First-principles data

Calculations on Fm-3m KCl(110) on P-4m2 InGaSb2(112) [zincblende (110)], fit 3 with r²SCAN+rVV10 with HSE06 band edges yield a valence band offset (KCl relative to InGaSb$_{2}$) of -4.39 eV and a conduction band offset (KCl relative to InGaSb$_{2}$) of 2.09 eV. Calculations on ZnGa$_{4}$ (P4/mmm) with r²SCAN yield an interband part of Im ε(ω) at a photon energy of 3 eV of 9.6 and an interband part of Im ε(ω) at a photon energy of 5 eV of 2.7. Calculations on RbCrVCl$_{6}$ (11-20) (P312) (9.3 Å thick layer) with HSE06 yield a calculated band gap E$_{g}$ of 1.07 eV. With r²SCAN+rVV10, we obtain for P4/mmm Sr2Nb5O9(001) on Pbcn AlTaO4(010) a shortest distance across the interface of 1.81 angstrom and an interface dipole Δ of -1.14 eV. With r²SCAN+SOC, we obtain for a neutral N vacancy (site 1 of 5) in Hf2Nb4CN5 (P3m1) (48-atom cell, from the pure elements) a defect formation energy of 2.77 eV. Calculations on Zr$_{2}$Fe$_{2}$Zn (Immm) with r²SCAN yield a compression modulus of 117 GPa. Calculations on WRu$_{5}$ (P-62m) with r²SCAN yield a volume of 13.9 Å³/atom. With r²SCAN, we obtain for Li$_{2}$SmSbSe$_{4}$ (P2/m) a formation energy per atom of -1.32 eV atom⁻¹. Calculations on Ba$_{3}$SeTe$_{2}$ (Immm) with LDA yield a calculated lowest direct bandgap of 1.655 eV. With r²SCAN+rVV10, we obtain for C$_{5}$H$_{11}$O$_{6}$P (P-1) a m$_{h}$* at 9° from [1−11] of 3.1 m_e, a m$_{h}$* at 29° from [110] of 3.3 m_e and a m$_{h}$* at 23° from [1−1−1] of 8.7 m_e. Calculations on a vacant O site in BaSr$_{4}$Au$_{2}$O$_{8}$ (I4/mmm) with r²SCAN with HSE06 band edges (remark: further charges may be stable) yield an emission FWHM at room temperature for electron capture in charge state +1 of 0.53 eV. Calculations on Pd$_{6}$Cu$_{5}$Sn (Cmmm) with r²SCAN yield a Pd 4d projected DOS at the Fermi level (states/eV per Pd atom) of 0.16, a Cu 3d projected DOS at the Fermi level (states/eV per Cu atom) of 0.11, a Sn 5s projected DOS at the Fermi level (states/eV per Sn atom) of 0.054 and a Sn 5p projected DOS at the Fermi level (states/eV per Sn atom) of 0.38.